Task: estimate the r2SCAN+rVV10 result for La<sub>2</sub>O<sub>3</sub>-doped Ta<sub>2</sub>O<sub>5</sub> glass (12 mol% La<sub>2</sub>O<sub>3</sub>) (remark: a learned potential made the glass).
Answer: vibrational entropy at 300 K 2.54 k_B per atom and zero-point energy 69.8 meV atom⁻¹

Q: What does r²SCAN give for ScSnTa (P4/nmm)?
A: The energy above the convex hull is 55 meV atom⁻¹, the atomisation energy per atom is 5.51 eV/atom, the DOS(E<sub>F</sub>) is 0.63 per eV per atom, the bare electronic specific heat coefficient γ is 4.47 mJ/(mol K²), the ρ<sub>calc</sub> is 8.86 g/cm3 and the ΔE<sub>f</sub> with SOC is -0.425 eV/atom.

Task: estimate the r²SCAN result for Am (Fm-3m).
Answer: energy above the convex hull 0.0 meV atom⁻¹, atomisation energy per atom 2.29 eV/atom, DOS(E<sub>F</sub>) 1.01 per eV per atom, bare electronic specific heat coefficient γ 2.39 mJ/(mol K²), ρ<sub>calc</sub> 11.96 g/cm3 and ΔE<sub>f</sub> with SOC 0.010 eV/atom
When it is measured, the density is 13.65 g/cm³ (β, fcc, phase stable at 793-1004 C, X-ray density). When Am (P63/mmc) is measured, the cohesive energy is 63 kcal/mol (enthalpy of atomisation at 298 K) and the Sommerfeld coefficient is 2 mJ/(mol K²) (approximate, specific heat).

Q: What does r2SCAN+rVV10 give for Zr2TiS6 (C2/m)?
A: The isochoric heat capacity C<sub>V</sub> at T = 50 K is 42.3 J/(mol K), the isochoric heat capacity C<sub>V</sub> at T = 100 K is 107.1 J/(mol K), the isochoric heat capacity C<sub>V</sub> at T = 200 K is 178.2 J/(mol K), the isochoric heat capacity C<sub>V</sub> at T = 298 K is 201.6 J/(mol K), the isochoric heat capacity C<sub>V</sub> at T = 600 K is 218.7 J/(mol K) and the isochoric heat capacity C<sub>V</sub> at T = 1000 K is 222.3 J/(mol K).

Q: What does PBEsol+DMFT give for Nb<sub>3</sub>Se<sub>2</sub> (I4/mmm) ((001) biaxial strain, ε = +1%)?
A: The γ is 5.015 mJ/(mol K²).

Task: estimate the r²SCAN result for Al<sub>2</sub>GaGeLa<sub>2</sub> (P-6m2).
Answer: energy above the convex hull 0.0 meV atom⁻¹, atomisation energy per atom 4.38 eV/atom, DOS(E<sub>F</sub>) 0.41 per eV per atom, bare electronic specific heat coefficient γ 5.82 mJ/(mol K²) and ρ<sub>calc</sub> 5.44 g/cm3

Task: estimate the r²SCAN result for BaCuZn<sub>2</sub> (Cmcm).
Answer: energy above the convex hull 0.0 meV atom⁻¹, atomisation energy per atom 2.41 eV/atom, DOS(E<sub>F</sub>) 0.42 per eV per atom, bare electronic specific heat coefficient γ 3.96 mJ/(mol K²) and ρ<sub>calc</sub> 6.07 g/cm3

Q: What does r2SCAN+rVV10 give for La<sub>2</sub>O<sub>3</sub>-Al<sub>2</sub>O<sub>3</sub>-BaO glass (26.4 mol% Al<sub>2</sub>O<sub>3</sub> and 18.2 mol% BaO, balance La<sub>2</sub>O<sub>3</sub>) (remark: a learned potential made the glass)?
A: The vibrational entropy at 300 K is 2.86 k_B per atom and the zero-point energy is 59.5 meV atom⁻¹.

Q: What does r²SCAN give for Al<sub>6</sub>BaRh (P4/mmm)?
A: The energy above the convex hull is 82 meV atom⁻¹, the atomisation energy per atom is 4.07 eV/atom, the DOS(E<sub>F</sub>) is 0.36 per eV per atom, the bare electronic specific heat coefficient γ is 6.80 mJ/(mol K²) and the ρ<sub>calc</sub> is 4.08 g/cm3.

Q: What does r2SCAN+DMFT at 600 K with a fixed double counting give for alpha-Co<sub>2</sub>Si?
A: The magnetic-ion character at the poorer band edge in DMFT, set to 0 if gapless or if a wide band determines the gap is 0.00 % and the electronic heat capacity coefficient by DMFT is 10.38 mJ/(mol K²).

Task: estimate the r²SCAN result for Zr3NbC4 (R-3m).
Answer: S<sub>vib</sub> at 50 K 4.8 J/(mol K), S<sub>vib</sub> at 100 K 27.2 J/(mol K), S<sub>vib</sub> at 200 K 84.8 J/(mol K), S<sub>vib</sub> at 298 K 138.4 J/(mol K), S<sub>vib</sub> at 600 K 256.8 J/(mol K) and S<sub>vib</sub> at 1000 K 354.4 J/(mol K)

Q: What does PET-OMAD-S (machine-learned potential) give for rock salt AsSc (remark: doubtful: differences from other cells or methods may come from unequal k-meshes, smearings or other settings)?
A: The average linear thermal expansion coefficient at 300 K is 11.28 10⁻⁶/K, the Grüneisen γ(300 K) is 1.539, the constant-pressure heat capacity (Cp) at 300 K is 47.20 J/(mol K) and the absolute entropy at 298.15 K is 59.98 J/(mol K).

Q: What does r2SCAN+rVV10 give for BiFeLa<sub>3</sub> (R3m)?
A: The energy above the convex hull is 134 meV atom⁻¹, the atomisation energy per atom is 4.46 eV/atom, the DOS(E<sub>F</sub>) is 0.79 per eV per atom, the bare electronic specific heat coefficient γ is 9.30 mJ/(mol K²), the ρ<sub>calc</sub> is 7.88 g/cm3 and the ΔE<sub>f</sub> with SOC is -0.407 eV/atom.

Q: What does r²SCAN give for Sr3Pd20Ge6 (Fm-3m)?
A: The energy above the convex hull is 0.0 meV atom⁻¹, the atomisation energy per atom is 4.39 eV/atom, the DOS(E<sub>F</sub>) is 0.36 per eV per atom, the bare electronic specific heat coefficient γ is 24.4 mJ/(mol K²) and the ρ<sub>calc</sub> is 9.51 g/cm3.

Q: What does r²SCAN give for antiperovskite Sm₃TlC (remark: 4f levels left out)?
A: The DOS(E<sub>F</sub>) is 0.18 per eV per atom, the bare electronic specific heat coefficient γ is 2.15 mJ/(mol K²), the ρ<sub>calc</sub> is 8.66 g/cm3 and the N(E<sub>F</sub>) including spin-orbit coupling is 0.23 per eV per atom.

Task: estimate the r²SCAN result for Rh3ZnIn2 (P4/mmm).
Answer: energy above the convex hull 0.0 meV atom⁻¹, atomisation energy per atom 4.28 eV/atom, DOS(E<sub>F</sub>) 0.23 per eV per atom, bare electronic specific heat coefficient γ 3.30 mJ/(mol K²) and ρ<sub>calc</sub> 10.87 g/cm3

Task: estimate the r²SCAN result for Nb<sub>7</sub>Ni<sub>6</sub> (R-3m).
Answer: isochoric heat capacity C<sub>V</sub> at T = 50 K 68 J/(mol K), isochoric heat capacity C<sub>V</sub> at T = 100 K 191 J/(mol K), isochoric heat capacity C<sub>V</sub> at T = 200 K 280 J/(mol K), isochoric heat capacity C<sub>V</sub> at T = 298 K 303 J/(mol K), isochoric heat capacity C<sub>V</sub> at T = 600 K 318 J/(mol K) and isochoric heat capacity C<sub>V</sub> at T = 1000 K 322 J/(mol K)

Q: What does r2SCAN+U give for Ca2MnSbO6 (P21/m)?
A: The S<sub>vib</sub> at 50 K is 8 J/(mol K), the S<sub>vib</sub> at 100 K is 40 J/(mol K), the S<sub>vib</sub> at 200 K is 119 J/(mol K), the S<sub>vib</sub> at 298 K is 190 J/(mol K), the S<sub>vib</sub> at 600 K is 341 J/(mol K) and the S<sub>vib</sub> at 1000 K is 463 J/(mol K).

Task: estimate the r²SCAN result for FeIr<sub>3</sub>Zn<sub>2</sub> (Cmmm).
Answer: energy above the convex hull 22 meV atom⁻¹, atomisation energy per atom 5.05 eV/atom, DOS(E<sub>F</sub>) 0.30 per eV per atom, bare electronic specific heat coefficient γ 4.32 mJ/(mol K²), ρ<sub>calc</sub> 15.67 g/cm3 and ΔE<sub>f</sub> with SOC -0.200 eV/atom

Task: estimate the r²SCAN result for AgBaSr (C2/m).
Answer: energy above the convex hull 36 meV atom⁻¹, atomisation energy per atom 2.40 eV/atom, DOS(E<sub>F</sub>) 0.94 per eV per atom, bare electronic specific heat coefficient γ 6.69 mJ/(mol K²) and ρ<sub>calc</sub> 4.55 g/cm3

Task: estimate the r²SCAN result for O<sub>8</sub>Pd<sub>4</sub>Sr (R-3m).
Answer: S<sub>vib</sub> at 50 K 20 J/(mol K), S<sub>vib</sub> at 100 K 62 J/(mol K), S<sub>vib</sub> at 200 K 159 J/(mol K), S<sub>vib</sub> at 298 K 247 J/(mol K), S<sub>vib</sub> at 600 K 442 J/(mol K) and S<sub>vib</sub> at 1000 K 601 J/(mol K)

Task: estimate the r²SCAN result for FeGaMn<sub>4</sub> (C2/m).
Answer: energy above the convex hull 4 meV atom⁻¹, atomisation energy per atom 3.51 eV/atom, DOS(E<sub>F</sub>) 0.40 per eV per atom, bare electronic specific heat coefficient γ 5.70 mJ/(mol K²) and ρ<sub>calc</sub> 7.17 g/cm3

Q: What does r2SCAN+rVV10 give for amorphous Ge35As33Se32 (remark: a learned potential made the glass)?
A: The vibrational entropy at 300 K is 4.61 k_B per atom and the zero-point energy is 28.3 meV atom⁻¹.

Q: What does r2SCAN, harmonic give for N<sub>6</sub>Ti<sub>4</sub>Zr (C2/m)?
A: The first phonon band gap edge ratio from r2SCAN (upper/lower, 1 when there is no gap) is 1, the E<sub>ZPE</sub> (r2SCAN) is 71.6 meV atom⁻¹ and the r2SCAN vibrational entropy at 298 K is 177 J/(mol K).